Calculated properties

When Ti2NiOsSb2 (space group I-42d) is calculated with r²SCAN, the energy above the convex hull is 0.0 meV per atom, the energy of cohesion is 5.15 eV atom⁻¹, the calculated density is 8.88 g/cm3 and the spin-orbit-corrected formation energy per atom is -0.604 eV atom⁻¹.

We ran r²SCAN on Bi2Cu2O2TeS (space group P4mm) and found that its energy above the convex hull is 20 meV per atom, its energy of cohesion is 3.59 eV atom⁻¹, its calculated density is 8.57 g/cm3 and its spin-orbit-corrected formation energy per atom is -0.572 eV atom⁻¹.

When KCO2N3 (space group P21/c) is calculated with r²SCAN, the energy above the convex hull is 666 meV per atom, the energy of cohesion is 4.39 eV atom⁻¹ and the calculated density is 2.01 g/cm3.

We ran r2SCAN+rVV10 on GaIrCl6 (space group C2) and found that its energy above the convex hull is 0.0 meV per atom, its energy of cohesion is 3.41 eV atom⁻¹, its calculated density is 4.38 g/cm3 and its spin-orbit-corrected formation energy per atom is -1.100 eV atom⁻¹.

When Ba2ZnSi2S7 (space group C2/c) is calculated with r2SCAN+rVV10, the energy above the convex hull is 12 meV per atom, the energy of cohesion is 4.58 eV atom⁻¹ and the calculated density is 3.42 g/cm3.

We ran r²SCAN on AgPb2PuO6 (space group R3) and found that its energy above the convex hull is 83 meV per atom, its energy of cohesion is 4.47 eV atom⁻¹, its calculated density is 9.31 g/cm3 and its spin-orbit-corrected formation energy per atom is -1.586 eV atom⁻¹.

We ran r2SCAN+rVV10 on C9H6CoN6O2 (space group C2/m) and found that its energy above the convex hull is 270 meV per atom, its energy of cohesion is 5.20 eV atom⁻¹ and its calculated density is 1.92 g/cm3.

We ran r²SCAN on PbTi2O6 (space group C2/m) and found that its energy above the convex hull is 17 meV per atom, its energy of cohesion is 5.77 eV atom⁻¹, its calculated density is 6.10 g/cm3 and its spin-orbit-corrected formation energy per atom is -2.492 eV atom⁻¹.

We ran r2SCAN+rVV10 on AgZnInSe3 (space group Cm) and found that its energy above the convex hull is 18 meV per atom, its energy of cohesion is 3.19 eV atom⁻¹ and its calculated density is 5.64 g/cm3.

We ran r2SCAN+rVV10 on RbGeSbTe3 (space group P21/m) and found that its energy above the convex hull is 17 meV per atom, its energy of cohesion is 2.96 eV atom⁻¹, its calculated density is 5.10 g/cm3 and its spin-orbit-corrected formation energy per atom is -0.415 eV atom⁻¹.

We ran r2SCAN+U on InW2O2F6 (space group Cm) and found that its energy above the convex hull is 103 meV per atom and its calculated density is 6.27 g/cm3.

We ran r²SCAN on anatase-type ZrO2 and found that its energy above the convex hull is 48 meV per atom, its energy of cohesion is 7.48 eV atom⁻¹ and its calculated density is 4.75 g/cm3. In experiments on ZrO2 (phase not stated), the cohesive energy is 7.7 eV per atom (heat of atomization, solid oxide) and the density is 6.1 g/cm³ (structural zirconia ceramic).

We ran r2SCAN+rVV10 on FrYS4 (space group P4/nbm) and found that its energy above the convex hull is 0.0 meV per atom, its calculated density is 4.72 g/cm3 and its spin-orbit-corrected formation energy per atom is -1.444 eV atom⁻¹.

We ran r2SCAN+rVV10 on C4H10N4Si (space group P21) and found that its energy above the convex hull is 299 meV per atom, its energy of cohesion is 4.22 eV atom⁻¹ and its calculated density is 1.26 g/cm3.

We ran r2SCAN+U+rVV10 on Fr2MoBr6 (space group Fm-3m) and found that its energy above the convex hull is 1 meV per atom, its calculated density is 5.40 g/cm3 and its spin-orbit-corrected formation energy per atom is -1.355 eV atom⁻¹.

When KIn(SO4)2 (space group C2/m) is calculated with r²SCAN, the energy above the convex hull is 0.0 meV per atom, the energy of cohesion is 4.42 eV atom⁻¹ and the calculated density is 3.27 g/cm3.

When Cs2Rb2CdAs2 (space group R-3m) is calculated with r2SCAN+rVV10, the energy above the convex hull is 0.0 meV per atom, the energy of cohesion is 2.06 eV atom⁻¹ and the calculated density is 3.72 g/cm3.

When Li2PbPuS4 (space group P2/m) is calculated with r²SCAN, the energy above the convex hull is 42 meV per atom, the energy of cohesion is 4.01 eV atom⁻¹, the calculated density is 5.64 g/cm3 and the spin-orbit-corrected formation energy per atom is -1.340 eV atom⁻¹.

When InNbO4 (space group C2/m) is calculated with r²SCAN, the energy above the convex hull is 45 meV per atom, the energy of cohesion is 5.83 eV atom⁻¹ and the calculated density is 5.26 g/cm3.

We ran r2SCAN+rVV10 on Cs2Li4BiSb (space group Pmm2) and found that its energy above the convex hull is 0.0 meV per atom, its energy of cohesion is 2.33 eV atom⁻¹, its calculated density is 4.04 g/cm3 and its spin-orbit-corrected formation energy per atom is -0.653 eV atom⁻¹.

When Cs2AgAmBr6 (space group Fm-3m) is calculated with r2SCAN+rVV10, the energy above the convex hull is 5 meV per atom, the energy of cohesion is 3.31 eV atom⁻¹, the calculated density is 5.09 g/cm3 and the spin-orbit-corrected formation energy per atom is -1.694 eV atom⁻¹.

When K3Na3CoF8 (space group R-3m) is calculated with r2SCAN+U, the energy above the convex hull is 47 meV per atom and the calculated density is 2.82 g/cm3.

We ran r2SCAN+rVV10 on DyAl3Cl12 (space group P3112) (remark: 4f levels left out) and found that its energy above the convex hull is 39 meV per atom and its calculated density is 2.36 g/cm3.

We ran r2SCAN+U on V(PO4)Cl (space group C2/c) and found that its energy above the convex hull is 33 meV per atom and its calculated density is 3.13 g/cm3.